Computed values

Li2NpBr6 (P-31c) | r2SCAN+rVV10 | calculated least direct gap 1.74 eV | calculated band gap with spin-orbit coupling 1.50 eV
Pb0.867Zn0.133Se (Fm-3m, #225), randomly mixed alloy | r2SCAN+rVV10 | formation energy -0.63 eV/atom
Be3Zn2SeTe4 (R3m), -0.75% uniaxial strain along [11-20] | PBEsol | lowest optical phonon at the zone centre (negative if imaginary) 37.01 cm⁻¹
monoclinic HgLi2SiS3Se (Cm, #8), Cm atomic arrangement with 50% mixed pairs | PBEsol | volume 21.4 Å³/atom
cubic NiGdSb (F-43m, #216) | r2SCAN | energy above hull 0.0 meV/atom | cohesive energy 4.69 eV/atom | density 8.66 g/cm³ | formation energy with spin-orbit coupling -0.946 eV/atom
tetragonal SnNi6V (P4/mmm, #123) | r2SCAN | volume 11.7 Å³/atom
hexagonal ordered PtIn0.5Al0.5 (P6_3/mmc, #194) | r2SCAN (remark: metallic, and in good metals electrons carry most of the heat) | bulk over shear modulus 2.82 | longitudinal sound speed 4.29 km/s | transverse sound speed 2.10 km/s | mean sound speed 2.36 km/s | Debye temperature 272 K | minimum lattice thermal conductivity 0.71 W/(m K)
rock-salt ZnO (Fm-3m), Ag substituting for Zn, 1 in 16 | r2SCAN+rVV10 | substitution energy 3.73 eV
amorphous Ga52Ge28W20 oxide | r2SCAN+rVV10 (remark: a learned potential made the glass; the cells have voids) | Cahill-Pohl minimum thermal conductivity at 300 K 0.72 W/(m K) | Cahill-Pohl minimum thermal conductivity at high temperature 0.77 W/(m K) | longitudinal speed of sound 3.77 km/s | transverse speed of sound 2.19 km/s
monoclinic Ga2Au4Sc3 (C2/m, #12) | r2SCAN | states at the Fermi level per eV per atom of its element (Sc 3d) 0.67 | states at the Fermi level per eV per atom of its element (Au 5d) 0.077 | states at the Fermi level per eV per atom of its element (Ga 4s) 0.021 | states at the Fermi level per eV per atom of its element (Ga 4p) 0.37
cubic ordered Ga0.875Al0.125 (Fm-3m, #225) | r2SCAN | mean Bader charge (Ga) -0.09 e | mean Bader charge (Al) 0.64 e
trigonal Al3N2P (P3m1, #156), +4.5% shear deformation between [0001] and [11-20] | r2SCAN | density of states within about 0.4 eV of the Fermi level 0.035 states/eV per atom | energy relative to the unstrained cell 5.774 meV/atom | shear stress 3.097 GPa